DFT results

Compound; Symmetry; Method; Result
CsCl-type RuZr; -; r2SCAN-L; "volume of the conventional unit cell 34.98 Å³; number of atoms in the cell 2; volume per atom 17.49 Å³"
Mg₄SSeTe₂; P-4m2, #115; DFT (PBEsol); "volume of the unit cell 228.0 Å³; number of formula units Z 1; volume per atom 28.50 Å³"
PbCdSe₂; P6₃mc, #186; PET-OMAD-S (machine-learned potential); unit cell volume (8 atoms) 236.2 Å³
ordered Ba₁.₅Sr₀.₅VO₄; Amm2, #38; SevenNet-0 (machine-learned potential); "unit cell volume 431.9 Å³; number of atoms in the cell 28"
La₂RhIn; Fm-3m, #225; r2SCAN+rVV10; unit-cell volume (Z = 4) 425.3 Å³
Ga8P2As4BiSb; I-42m; DFT (PBEsol); "unit cell volume 757.8 Å³; number of formula units Z 2; volume per atom 23.68 Å³"
HfSn₃C₄; P-43m, #215; DFT (PBE); cell volume (8 atoms) 131.1 Å³
BeInAlTe2Se2; C2; DFT (r2SCAN); "unit cell volume 387.1 Å³; number of atoms in the cell 14; volume per atom 27.65 Å³"
HfTiNbN3; I4mm; DFT (PBEsol); unit cell volume (Z = 2) 126.3 Å³
Mg₃FeO₄; Pm-3m, #221; hybrid DFT (HSE06); "unit cell volume 76.16 Å³; number of formula units Z 1"
BaSmPt; P4/nmm, #129; DFT (r2SCAN); cell volume (Z = 2) 193.4 Å³
Sc₂Cu₂Sn; Cmmm, #65; DFT (r2SCAN); volume of the conventional unit cell (10 atoms) 181.6 Å³
CdHgSSe; P3m1, #156; MACE-MPA-0 (machine-learned potential); "unit cell volume 114.5 Å³; number of formula units Z 1"
Ruddlesden-Popper Ba2ZrO4; I4/mmm; MS1; "volume of the unit cell 238.7 Å³; number of formula units Z 2"
Sr₂MgPuO₆; P2₁/c, #14; r2SCAN+U; "volume of the conventional unit cell 271.2 Å³; number of formula units Z 2"
Sc₃Ni₂Zn; P4/mmm, #123; hybrid DFT (HSE06); "unit-cell volume 100.3 Å³; number of atoms in the cell 6; volume per atom 16.72 Å³"
CsCrCl₃; C222₁, #20; r2SCAN+rVV10; "unit cell volume 1050 Å³; number of atoms in the cell 40"
ScGe₂SbTe₅; P3m1, #156; rVV10; cell volume (Z = 1) 274.7 Å³
NbP₂; C2/m, #12; PET-OMAD-S (machine-learned potential); "volume of the unit cell 187.7 Å³; number of atoms in the cell 12; volume per atom 15.64 Å³"
FeSnSe₂; P2₁/m, #11; DFT (PBE); "unit cell volume 445.4 Å³; number of formula units Z 4; volume per atom 27.84 Å³"
La4AuAl; P4/mmm; DFT (r2SCAN); "conventional cell volume 177.1 Å³; number of atoms in the cell 6"
PbBrCl₃; P2₁/m, #11; r2SCAN+rVV10; cell volume V (10 atoms) 306.9 Å³
Sr₃AuVO₆; R-3c, #167; PBE+U; "volume of the conventional unit cell (hexagonal axes) 956.3 Å³; number of formula units Z 6"
RbTlNpF₆; P-31c, #163; DFT (r2SCAN); "conventional cell volume 378.0 Å³; number of formula units Z 2"